## Co7Ga3(110) surface in C2/m, 7.6 Å thick film
optB86b-vdW results
remark: doubtful: it includes the strain energy of another functional's geometry
E_surf: 2.40 J/m²

## KHC4O4F2 in Pbcm
r²SCAN+rVV10 results
hole effective mass along b: 3.2 m₀
hole eff. mass (a direction): 15 m₀
c-axis hole mass mh,c: 22 m₀

## AsPrSe(101) surface in P4/nmm, top layer Se, then As
r2SCAN results
E_surf: 0.78 J/m²

## KCu2SnF8 in P-1
r²SCAN+U results
atomic volume: 14.9 Å³ per atom

## Rb2V3O8 in P4bm
r²SCAN+U results
elastic constant C11: 117 GPa
elastic constant C12: 57.3 GPa
elastic constant C13: 22.0 GPa
elastic constant C33: 32.8 GPa
elastic constant C44: 13.8 GPa
elastic constant C66: 39.2 GPa

## AgCuIrO4 in Imma
r²SCAN+U results
formation energy per atom: -0.70 eV per atom

## F-43m InSb(100) on Fm-3m CaS(100)
r²SCAN+rVV10 results
work of separation: 0.428 J/m²
shortest interatomic distance across the interface: 2.74 Å
dipole-induced potential shift at the interface: 1.05 eV

## C4F12O5Sb2 in C2/c
r2SCAN results
ε∞ (r2SCAN): 2.07

## B2Li4O6Yb in Pnnm
HSE06 results
calculated band gap Eg: 1.91 eV

## Mn3Sn in Pmmn
r2SCAN results
Fermi-level density of states g(EF) in the presence of SOC: 0.71 per eV per atom

## CdN2Si in I-42d, -2.25% biaxial strain in (001), no Poisson relaxation
PBEsol results
calculated band gap Eg: 1.99 eV

## Ag4CuZn5 in P4/mmm
r2SCAN results
elastic constant C11: 139 GPa
elastic constant C12: 91.7 GPa
elastic constant C13: 109 GPa
elastic constant C33: 112 GPa
elastic constant C44: 67.4 GPa
elastic constant C66: 53.5 GPa